{"compound": "Y6Zn23", "space_group": "Fm-3m", "method": "r²SCAN", "remark": "without LO-TO splitting", "ω_max(Γ) [cm⁻¹]": 229}
{"compound": "YAlCO", "space_group": "P63mc", "method": "PET-MAD-S 1.6 (machine-learned potential)", "remark": "without LO-TO splitting", "ω_max(Γ) [cm⁻¹]": 741}